crystal, symmetry, functional, energy above hull [meV/atom], cohesive energy [eV/atom], states at Fermi level [per eV per atom], unenhanced Sommerfeld coefficient [mJ/(mol K²)], density [g/cm³]
SrAg4In4, I4/m, r²SCAN, 123, 2.67, 0.31, 6.66, 7.54